DFT results

compound	symmetry	theory	remark	total spin moment [μB per formula unit]
AgCsO	Cmcm	r2SCAN	-	0.00
TiZrCu4Gd4La4O20	P-1	r2SCAN+U	-	0.00
Ni8Pt2Mn	C2/m	PBEsol	another spin order may be lower	8.62
Pt7Co5	Cm	r2SCAN	-	12.59
TaNbBi2	P4mm	PBE	-	0.00
ZnRhSr2	R3m	r2SCAN+rVV10	-	0.00
Cs2Ce2VSe6	C2/m	r2SCAN+rVV10	-	3.00
AgGdMg2	I4/mmm	PBEsol+U	-	0.00
ScCrCu2O4	C2/m	HSE06	-	0.00
Fe8P	R-3	r2SCAN	-	20.67
Au5CuSe3	Pnma	r2SCAN+rVV10	-	0.00
Fe2Ti3N2	I4/mmm	r2SCAN	-	0.00